compound	space group	method	electron mobility averaged over all directions at 300 K [cm2/V·s]	basal-plane component of the electron mobility tensor at 300 K [cm2/V·s]	electron mobility parallel to c at 300 K [cm2/V·s]	electron mobility μ$_e$ in the loading direction at T = 300 K [cm2/V·s]	average electron mobility perpendicular to the stress at 300 K [cm2/V·s]
MgHfN$_2$	I4$_1$/amd	PBEsol on HSE06 bands with spin–orbit coupling	480.4	652.4	136.3	652.4	394.4